Calculated properties

formula; space group; functional; remark; net moment [μB/formula unit]
CdLiPS₄; I4̄, #82; r²SCAN; -; 0.00
MoF5; C2/m; vdW-DF3-opt2; -; 0.00
ZrHfCa₂S₆; P2₁/c, #14; r²SCAN; -; 0.00
La2TbAu2As4; C2/m; r²SCAN; 4f moments left out; 0.00